Computed values

We ran PET-OMat-S (machine-learned potential) on Sc<sub>3</sub>GaN<sub>2</sub> in P6<sub>3</sub>/mmc, no. 194 and found that its cell volume is 174.0 Å³, its number of formula units Z is 2 and its volume per atom is 14.50 Å³.